Computed values

CuZrTiO5 (space group No. 19) by r²SCAN+U -> O 2p orbital occupancy per atom 5.0, occupied O 2p band centre relative to the VBM -2.97 eV
NiZnSn (space group No. 129) by r²SCAN -> Ni 3d orbital occupancy per atom 9.0, normalized first moment of the occupied Ni 3d projected density of states about EF -1.90 eV, Zn 3d orbital occupancy per atom 10, normalized first moment of the occupied Zn 3d projected density of states about EF -7.49 eV, Sn 5s orbital occupancy per atom 1.7, normalized first moment of the occupied Sn 5s projected density of states about EF -7.49 eV